DFT results

[HSE06 + spin-orbit coupling] chalcopyrite MgSiP2, p-type carriers: Seebeck coefficient at 600 K (doping 1e+18 per cm³) = 637 μV/K, Seebeck coefficient at 600 K (doping 1e+19 per cm³) = 444 μV/K, Seebeck coefficient at 600 K (doping 1e+20 per cm³) = 277 μV/K, Seebeck coefficient at 600 K (doping 1e+21 per cm³) = 144 μV/K
[r2SCAN + spin-orbit coupling] InScO3 (Pnma, No. 62), p-type carriers: Seebeck coefficient at 600 K (doping 1e+18 per cm³) = 695 μV/K, Seebeck coefficient at 600 K (doping 1e+19 per cm³) = 497 μV/K, Seebeck coefficient at 600 K (doping 1e+20 per cm³) = 303 μV/K, Seebeck coefficient at 600 K (doping 1e+21 per cm³) = 139 μV/K
[HSE06 + spin-orbit coupling] Bi2ZnBa (I4/mmm, No. 139), p-type carriers: Seebeck coefficient at 600 K (doping 1e+18 per cm³) = 17 μV/K, Seebeck coefficient at 600 K (doping 1e+19 per cm³) = 18 μV/K, Seebeck coefficient at 600 K (doping 1e+20 per cm³) = 30 μV/K, Seebeck coefficient at 600 K (doping 1e+21 per cm³) = 37 μV/K
[HSE06 + spin-orbit coupling] Zn2GeO4 (P4122), holes: Seebeck coefficient at 600 K (doping 1e+18 per cm³) = 805 μV/K, Seebeck coefficient at 600 K (doping 1e+19 per cm³) = 607 μV/K, Seebeck coefficient at 600 K (doping 1e+20 per cm³) = 409 μV/K, Seebeck coefficient at 600 K (doping 1e+21 per cm³) = 215 μV/K